First-principles data

Within DFT-HSE06, CaLa2Ag6 (P6/mmm) is found to have a unit cell volume (9 atoms) of 225.7 Å³.

LiH (lithium hydride) (Fm-3m, no. 225) was studied in DFT-r2SCAN, where its unit cell volume (Z = 4) equals 64.32 Å³.

Ni2LiAg3H4 (Amm2, no. 38) was studied in DFT-PBEsol, where its unit cell volume equals 194.2 Å³, its number of atoms in the cell equals 20 and its volume per atom equals 9.710 Å³.

Within PBE+D3(BJ), VReS2Te2 (P-6m2, no. 187) is found to have a unit cell volume of 112.7 Å³ and a number of atoms in the cell of 6.

Within DFT-PBEsol, MgV2O6 (magnesium metavanadate) (C2/m, no. 12) is found to have a unit cell volume of 236.9 Å³, a number of atoms in the cell of 18 and a volume per atom of 13.16 Å³.

TaW4Cr4 (I4/mmm, no. 139) was studied in DFT-HSE06, where its unit cell volume (Z = 2) equals 253.9 Å³.

Within DFT (LDA), Ru (ruthenium) (Fm-3m, no. 225) is found to have a unit cell volume (4 atoms) of 52.36 Å³ and a volume per atom of 13.09 Å³.

BaCdCuAs2 (I-4m2, no. 119) was studied in DFT-PBEsol, where its unit cell volume equals 224.4 Å³ and its number of atoms in the cell equals 10.

Cr6Al2GaB6 (C2/m) was studied in DFT-PBEsol, where its unit cell volume equals 277.7 Å³, its number of formula units Z equals 2 and its volume per atom equals 9.257 Å³.

Zr2Ga (I4/mcm, no. 140) was studied in DFT-PBEsol, where its unit cell volume equals 235.9 Å³ and its number of atoms in the cell equals 12.

Within rev-vdW-DF2, VPt2S3Se3 (Cm, no. 8) is found to have a unit cell volume (18 atoms) of 351.9 Å³.

Within DFT-PBE, LaFe2Ir2As12 (C2/m, no. 12) is found to have a unit cell volume (Z = 2) of 616.1 Å³.